First-principles data

When tetragonal Cu5Zn4In (space group No. 123) is calculated with DFT (PBEsol) (remark: without LO-TO splitting), the highest-frequency Γ mode without LO–TO splitting is 206 cm⁻¹.